DFT results

Within PBEsol+SOC, Ni7 Ta1 (C2/m) is found to have a net spin moment of 0.07 Bohr magnetons per atom.

Within DFT-r2SCAN, Fe1 Nb2 Pd9 (P4/mmm) is found to have a net spin moment of 0.00 Bohr magnetons per atom.

Within r²SCAN+U, O5 Sn1 Sr1 V1 (C2/c) is found to have a net spin moment of 0.00 Bohr magnetons per atom.

Co2 Ge1 Ni2 Pb1 (P4mm) was studied in SOGGA, where its net spin moment equals 0.21 Bohr magnetons per atom.

Within DFT-PBEsol, Y2CuGe3 (Fmmm) is found to have a net spin moment of 0.00 Bohr magnetons per atom.

Within DFT-r2SCAN, Be1 Ce3 Cr1 S7 (P6₃) is found to have a net spin moment of 0.25 Bohr magnetons per atom.

Within r²SCAN+rVV10, Sr3CrP3 (Cmce) is found to have a net spin moment of 0.43 Bohr magnetons per atom.

Ba2 F6 O1 V1 (Cc) was studied in r²SCAN+U, where its net spin moment equals 0.10 Bohr magnetons per atom.

Cd2MnI6 (P-31m) was studied in LDA (VWN), where its net spin moment equals 0.56 Bohr magnetons per atom.

Within OFR2, MgTaCo4Ga2 (P4/mmm) (+0.75% uniaxial strain along [110]) is found to have a net spin moment of 0.17 Bohr magnetons per atom.

Within r²SCAN+U+rVV10, Fr2MoI6 (Fm-3m) is found to have a net spin moment of 0.00 Bohr magnetons per atom.